Simulation summary

With r²SCAN+rVV10, we obtain for triclinic C12H12CdN12 (P-1) a nearest neighbours (C–H) of 1.08 Å, a nearest neighbours (C–N) of 1.17 Å and a nearest neighbours (Cd–N) of 2.30 Å.
With r2SCAN meta-GGA, we obtain for monoclinic LiScP2O7 (P21) (at 300 K) a frequency below which heat is carried in 100 nm grains (50%) of 69 cm-1 and a frequency below which heat is carried in 100 nm grains (90%) of 238 cm-1.
With SevenNet-l3i5 (machine-learned potential), we obtain for trigonal Nb2TiSiC4 (P3m1) (+2.4% uniaxial strain along [11-20]) (remark: without LO-TO splitting) a highest zone-center phonon of 774 cm⁻¹.
Experimentally, K2CuF4 (tetragonal) has a longitudinal speed of sound of 4.42 km/s (298 K, Hill average of single-crystal constants, Brillouin scattering), a transverse speed of sound of 2.475 km/s (298 K, Hill average of measured single-crystal constants, Brillouin scattering) and a Debye temperature of 328.3 K (298 K, from elastic constants, Hill average of measured single-crystal constants, Brillouin scattering). Calculations on tetragonal K2CuF4 (I4/mmm) with r2SCAN meta-GGA yield a bulk over shear modulus of 2.53, a longitudinal sound speed of 4.59 km/s, a transverse sound speed of 2.34 km/s, a mean sound speed of 2.62 km/s, a Debye temperature of 315 K and a minimum lattice thermal conductivity of 0.84 W/(m K).
With r2SCAN meta-GGA, we obtain for hexagonal Ca3Cu8Sn4 (P63mc) a magnetic moment of 0.00 μB per atom.
Calculations on CB electrons in orthorhombic NbNiAs (Pnma) with r²SCAN+SOC (remark: The undoped crystal's own electrons and holes change the coefficient by 10 μV/K or more up to 10²¹ per cm³ at 300 K, up to 10²¹ at 600 K and up to 10²¹ at 900 K, and the second set's often at heavier doping and lower temperature too. Those values, of which some even have their sign reversed, hang on the overlap, and on giving electrons and holes the same relaxation time. r2SCAN can close a real gap. HSE06 gives these bands no gap) yield a Seebeck coefficient at 600 K (doping 1e+18 per cm³) of 4 μV/K, a Seebeck coefficient at 600 K (doping 1e+19 per cm³) of 4 μV/K, a Seebeck coefficient at 600 K (doping 1e+20 per cm³) of -1 μV/K and a Seebeck coefficient at 600 K (doping 1e+21 per cm³) of -42 μV/K.
With r2SCAN meta-GGA, we obtain for hexagonal Zr3PdPt2Zn3 (P-62m) a shear modulus of 47.2 GPa, a Young's modulus of 128 GPa, a Poisson ratio of 0.36, a density of 10.3 g/cm³, a hydrostatic bulk modulus of 151 GPa and a universal anisotropy index of 0.99.
With r2SCAN meta-GGA, we obtain for tetragonal TiNi2Ru (P4/mmm) a mean interband ε2 from 800 to 2500 nm of 37.